{"compound": "orthorhombic intermetallic MnAu₅", "space_group": "Cmmm, #65", "system": "with the lattice vectors of MnPd₅", "method": "PBEsol+DMFT", "largest long-lived d-shell local moment in the paramagnetic state [μ_B]": 3.715, "max. d-shell μ_inst [μ_B]": 3.813}
{"compound": "Rb2GeBr6", "space_group": "Fm-3m", "method": "r2SCAN+rVV10", "volume [Å³ per atom]": 31.1}
{"compound": "hexagonal intermetallic Re₃Tc", "space_group": "P6₃/mmc, #194", "method": "DFT (r2SCAN)", "volume [Å³ per atom]": 14.6}
{"compound": "amorphous Ag–Te–Se (6 at.% Ag, 87 at.% Te and 7 at.% Se)", "method": "r2SCAN with HSE06's shift", "remark": "a learned potential made the glass", "refractive index n at λ = 1550 nm": 5.157}